Simulation summary

[hybrid DFT (HSE06)] K2Na2PbO4 (space group C2/m, no. 12): average of the 4 shortest interatomic distances from the Na site = 2.262 Å